First-principles data

DD-RSH-CAM gives Se on Mo's site in 3R-MoSeS in R3m a transition level above valence band (0/-1) of 0.53 eV, a transition level below conduction band (0/-1) of 0.81 eV, a transition level above valence band (-1/-2) of 1.21 eV and a transition level below conduction band (-1/-2) of 0.13 eV. r²SCAN+rVV10 predicts that Rb3Cu3As2 in R-3m has a bulk modulus of 27 GPa. r²SCAN gives SrAg2BS4 in I-42m an interband ε2 (3 eV) of 0.44 and an interband ε2 (5 eV) of 5.6. r²SCAN predicts that SrAlF6 in Fm-3m has a mean spins with what they induce (F) of 0.17 μB.